| crystal | symmetry | theory | remark | result |
|---|---|---|---|---|
| AlNi<sub>16</sub>Co<sub>6</sub>Lu<sub>6</sub> | P3m1 | r2SCAN | the magnetic order is undecided | max. atomic moment 1.89 μ_B; μ_0M_s 0.00 T; absolute value of the spin polarization at E<sub>F</sub> 0.0 %; energy by which FM order is favored over the best competing order -1 meV per magnetic atom |
| La3EuO4Se2 | Pm | r2SCAN | the magnetic order is undecided | max. atomic moment 6.10 μ_B; μ_0M_s 0.34 T; absolute value of the spin polarization at E<sub>F</sub> 83 %; energy by which FM order is favored over the best competing order 1 meV per magnetic atom |
| LiLu2RuO6 | P21/c | r2SCAN | - | max. atomic moment 1.55 μ_B; μ_0M_s 0.00 T; energy by which FM order is favored over the best competing order -21 meV per magnetic atom |
| Rb<sub>13</sub>O<sub>7</sub> | Imm2 | r2SCAN | - | max. atomic moment 0.38 μ_B; μ_0M_s 0.02 T; absolute value of the spin polarization at E<sub>F</sub> 97 %; energy by which FM order is favored over the best competing order 2 meV per magnetic atom |
| Os<sub>3</sub>ReLaAs<sub>12</sub> | R-3 | r2SCAN | - | max. atomic moment 0.83 μ_B; μ_0M_s 0.06 T; absolute value of the spin polarization at E<sub>F</sub> 80 %; energy by which FM order is favored over the best competing order 14 meV per magnetic atom |
| PtUAs | P-3m1 | r2SCAN | - | max. atomic moment 2.55 μ_B; μ_0M_s 0.00 T; absolute value of the spin polarization at E<sub>F</sub> 0.0 %; energy by which FM order is favored over the best competing order -15.3 meV per magnetic atom |
| Magnéli phase V5O9 | P-1 | r²SCAN+U | - | max. atomic moment 1.39 μ_B; μ_0M_s 0.58 T; energy by which FM order is favored over the best competing order 7 meV per magnetic atom |
| Cr<sub>2</sub>KO<sub>4</sub> | P2<sub>1</sub>/m | r²SCAN+rVV10 | the magnetic order is undecided | max. atomic moment 2.10 μ_B; μ_0M_s 0.64 T; absolute value of the spin polarization at E<sub>F</sub> 100 %; energy by which FM order is favored over the best competing order 0.0 meV per magnetic atom |
| Mo<sub>2</sub>KN<sub>2</sub>F<sub>5</sub> | I4/mmm | r²SCAN+rVV10 | - | max. atomic moment 0.40 μ_B; μ_0M_s 0.00 T |
| AuTh | Cmcm | r2SCAN | - | max. atomic moment 0.16 μ_B; μ_0M_s 0.10 T; absolute value of the spin polarization at E<sub>F</sub> 12 %; energy by which FM order is favored over the best competing order 7 meV per magnetic atom |
| ArFeF<sub>4</sub> | P2<sub>1</sub>/c | r²SCAN+rVV10 | - | max. atomic moment 3.00 μ_B; μ_0M_s 0.00 T; energy by which FM order is favored over the best competing order -33 meV per magnetic atom |
| potassium tetrafluorocobaltate(II) (K<sub>2</sub>CoF<sub>4</sub>) | I4/mmm | r²SCAN+U | - | max. atomic moment 2.56 μ_B; μ_0M_s 0.28 T; energy by which FM order is favored over the best competing order 0.0 meV per magnetic atom |